{"compound": "Ag3Cu", "space_group": "Pmm2", "method": "HSE06", "volume of the unit cell [Å³]": 65.85, "number of formula units Z": 1}
{"compound": "Au3 Rb2 Sb1", "space_group": "R3m", "method": "PBE", "volume of the unit cell (hexagonal axes, 18 atoms) [Å³]": 630.7}